Computed values

Within r2SCAN meta-GGA, Mg2Ag3Zn3 (Pmmm) is found to have an interband ε2 (0.5 eV) of 54, an interband ε2 (0.75 eV) of 24, an interband ε2 (1 eV) of 20, an interband ε2 (1.25 eV) of 23, an interband ε2 (1.5 eV) of 23 and an interband ε2 (2 eV) of 18.
Within r2SCAN meta-GGA, Pd₂RhS₂ (palladium rhodium sulfide) (Ibam) is found to have an interband ε2 (3 eV) of 14 and an interband ε2 (5 eV) of 5.0.
Pd₂GaTe₃ (palladium gallium telluride) (P-3m1) was studied in r2SCAN+rVV10, where its interband ε2 (0.5 eV) equals 54, its interband ε2 (0.75 eV) equals 57, its interband ε2 (1 eV) equals 61, its interband ε2 (1.25 eV) equals 64, its interband ε2 (1.5 eV) equals 40 and its interband ε2 (2 eV) equals 25.
Within r2SCAN meta-GGA, Y₅Ni₂Si (yttrium nickel silicide) (I4/mcm) is found to have an interband ε2 (0.5 eV) of 69, an interband ε2 (0.75 eV) of 45, an interband ε2 (1 eV) of 36, an interband ε2 (1.25 eV) of 28, an interband ε2 (1.5 eV) of 22 and an interband ε2 (2 eV) of 17.
LaPdSi3 (P2/m) was studied in r2SCAN meta-GGA, where its interband ε2 (3 eV) equals 14 and its interband ε2 (5 eV) equals 9.3.
Within r2SCAN meta-GGA, the Y-Tl compound Y₅Tl₃ (P6₃/mcm) is found to have an interband ε2 (3 eV) of 7.7 and an interband ε2 (5 eV) of 9.7.
Within r2SCAN meta-GGA, La₁₀Sn₄O₃ (lanthanum tin oxide) (I4/mmm) is found to have an interband ε2 (3 eV) of 10 and an interband ε2 (5 eV) of 7.9.
Within r2SCAN meta-GGA, the Sr-Cu-Ga compound Sr₃Cu₄Ga₂ (C2/m) is found to have an interband ε2 (0.5 eV) of 64, an interband ε2 (0.75 eV) of 41, an interband ε2 (1 eV) of 35, an interband ε2 (1.25 eV) of 29, an interband ε2 (1.5 eV) of 19 and an interband ε2 (2 eV) of 13.